hcp Cd [P63/mmc]
functional: PET-OMAD-S (machine-learned potential)
unit cell volume: 41.93 Å³
number of atoms in the cell: 2

BiIn2O3F3 [No. 29]
functional: DFT-r2SCAN
unit cell volume (Z = 4): 481.3 Å³

HfMgTi2Bi2 [No. 107]
functional: SevenNet-0 (machine-learned potential)
volume of the unit cell: 279.2 Å³
number of formula units Z: 2
volume per atom: 23.26 Å³

RbCuCoBr5 [No. 15]
functional: r²SCAN+U+rVV10
volume of the conventional unit cell: 951.0 Å³
number of formula units Z: 4

ZrTiGe2O8 [No. 71]
functional: MACE-MPA-0 (machine-learned potential)
volume of the conventional unit cell: 261.4 Å³
number of atoms in the cell: 24

rock-salt PbSe [Fm-3m]
functional: MACE-MPA-0 (machine-learned potential)
unit cell volume (8 atoms): 241.7 Å³

CsYNi4As4 [C2/m]
functional: DFT-PBEsol
unit-cell volume: 399.9 Å³
number of formula units Z: 2

TaNiSi3 [Cmmm]
functional: DFT-r2SCAN
volume of the unit cell: 282.3 Å³
number of atoms in the cell: 20

Mn2NiPd5 [No. 139]
functional: DFT-r2SCAN
unit-cell volume: 228.6 Å³
number of formula units Z: 2

YSc2In2N5 [No. 160]
functional: DFT-r2SCAN
unit cell volume (hexagonal axes): 377.2 Å³
number of atoms in the cell: 30

BaAgPb4 [No. 63]
functional: DFT-r2SCAN
cell volume V (24 atoms): 742.1 Å³
volume per atom: 30.92 Å³

hcp palladium
functional: EAM (force field)
cell volume (2 atoms): 29.65 Å³
volume per atom: 14.82 Å³

Co2AgAl2 [R-3m]
functional: PET-OMat-S (machine-learned potential)
conventional cell volume (hexagonal axes, Z = 3): 208.2 Å³

ScY2AlO6 [No. 146]
functional: SevenNet-l3i5 (machine-learned potential)
unit-cell volume (hexagonal axes, 30 atoms): 373.7 Å³

ZrV2C2 [R-3m]
functional: r²SCAN-L
volume of the conventional unit cell (hexagonal axes): 178.1 Å³
number of formula units Z: 3

NdZnGa [No. 186]
functional: DFT-r2SCAN
volume of the unit cell (Z = 2): 130.4 Å³

GaAl4Sb5 [No. 119]
functional: DFT-HSE06
unit cell volume: 585.8 Å³
number of formula units Z: 2

RbPbNbO4 [No. 11]
functional: DFT-r2SCAN
unit cell volume (14 atoms): 310.0 Å³
volume per atom: 22.14 Å³

MgSnP [P4/nmm]
functional: MACE-MPA-0 (machine-learned potential)
unit cell volume (6 atoms): 137.1 Å³
volume per atom: 22.85 Å³

BaLa2MnS5 [No. 140]
functional: DFT-r2SCAN
cell volume (36 atoms): 889.2 Å³

Zr2Ti3N5 [No. 71]
functional: DFT-PBEsol
unit-cell volume: 207.3 Å³
number of formula units Z: 2

ZrGa2Al [No. 123]
functional: DFT-PBEsol
unit-cell volume (4 atoms): 66.86 Å³

HfTiSi [Ima2]
functional: DFT-r2SCAN
unit cell volume (Z = 4): 204.6 Å³

LTO La2NiO4
functional: r²SCAN+U
volume of the unit cell (Z = 4): 382.2 Å³